Computed values

[r2SCAN+rVV10] Rb3K5Be8O12 (space group Pm): density ρ = 3.01 g/cc, E_compound − E_competing phases = 17 meV per atom, cohesive energy of the solid = 4.91 eV per atom